Computed values

## CsNaSe (space group P4/nmm), electrons
r²SCAN with spin–orbit coupling results
Seebeck coefficient S at room temperature and doping concentration 1e+18 cm⁻³: -328 uV/K
Seebeck coefficient S at room temperature and doping concentration 1e+19 cm⁻³: -148 uV/K
Seebeck coefficient S at room temperature and doping concentration 1e+20 cm⁻³: -65 uV/K

## trigonal Cs2La2SSe3 (space group P3m1, #156), (0001) in-plane biaxial strain of +0.75%
PET-MAD-S 1.6 (machine-learned potential) results
strain energy: 0.874 meV atom⁻¹
average in-plane normal stress (+ tensile, − compressive): 0.526 GPa

## tetragonal BaSrCa2Pd (space group P4/mmm, #123)
r²SCAN results
mean atoms-in-molecules (AIM) basin volume for Ba: 38.0 Å³
mean atoms-in-molecules (AIM) basin volume for Sr: 57.9 Å³
mean atoms-in-molecules (AIM) basin volume for Ca: 28.2 Å³
mean atoms-in-molecules (AIM) basin volume for Pd: 59.7 Å³

## tetragonal LaZnIn2 (space group P4/mmm, #123)
PBEsol results
minimum optical phonon frequency ω_min at the Γ point (imaginary modes negative): 50.03 cm-1